{"formula": "MgRh₂Si₂", "sg": "No. 139", "xc": "r2SCAN meta-GGA", "mean interband ε2 from 800 to 2500 nm": 22}
{"formula": "Sc₄SbAsTe₂", "sg": "No. 10", "xc": "r2SCAN meta-GGA", "mean interband ε2 from 800 to 2500 nm": 7.5}
{"formula": "ScHfSb", "sg": "No. 139", "xc": "r2SCAN meta-GGA", "mean interband ε2 from 800 to 2500 nm": 27}
{"formula": "BaCuAuGe₂", "sg": "No. 119", "xc": "r2SCAN meta-GGA", "mean interband ε2 from 800 to 2500 nm": 13}
{"formula": "LaCoAl2", "sg": "Cmcm", "xc": "r2SCAN meta-GGA", "mean interband ε2 from 800 to 2500 nm": 35}
{"formula": "MgRh2Sb", "sg": "I4/mmm", "xc": "r2SCAN meta-GGA", "mean interband ε2 from 800 to 2500 nm": 18}
{"formula": "LaMgPdSn₂", "sg": "No. 119", "xc": "r2SCAN meta-GGA", "mean interband ε2 from 800 to 2500 nm": 27}
{"formula": "Ca₂IrSb₂", "sg": "No. 12", "xc": "r²SCAN+rVV10", "mean interband ε2 from 800 to 2500 nm": 18}
{"formula": "Zr₂Se", "sg": "No. 129", "xc": "r2SCAN meta-GGA", "mean interband ε2 from 800 to 2500 nm": 21}
{"formula": "Pd9AuZn2", "sg": "P4/mmm", "xc": "r2SCAN meta-GGA", "mean interband ε2 from 800 to 2500 nm": 46}
{"formula": "Ni₂RhCu", "sg": "No. 139", "xc": "r2SCAN meta-GGA", "mean interband ε2 from 800 to 2500 nm": 54}
{"formula": "CuPdRh₂O₆", "sg": "No. 65", "xc": "r²SCAN+U", "mean interband ε2 from 800 to 2500 nm": 11}
{"formula": "YZr₂Al₆", "sg": "No. 191", "xc": "r2SCAN meta-GGA", "mean interband ε2 from 800 to 2500 nm": 22}
{"formula": "Pd₃Ag₃Au₂", "sg": "No. 71", "xc": "r2SCAN meta-GGA", "mean interband ε2 from 800 to 2500 nm": 29}
{"formula": "SrNiSn₂", "sg": "No. 63", "xc": "r2SCAN meta-GGA", "mean interband ε2 from 800 to 2500 nm": 22}
{"formula": "Pd₉Bi₂Te", "sg": "No. 123", "xc": "r2SCAN meta-GGA", "mean interband ε2 from 800 to 2500 nm": 31}